Computed values

Sn10Ni4Yb5 (P4/mbm)
functional: r²SCAN
electric field gradient V_zz at Ni: -2.89 ×10²¹ V/m²
EFG asymmetry parameter η at the Ni site: 0.25
Ni quadrupolar coupling magnitude: 11.3 MHz
highest Ni NQR frequency: 5.73 MHz